Computed values

## AcPa9O20 (P-1)
DFT (r2SCAN) results
states at Fermi level with spin-orbit coupling: 0.85 per eV per atom

## FeNiPdPt (I-4m2)
DFT (r2SCAN) results
states at Fermi level with spin-orbit coupling: 0.90 per eV per atom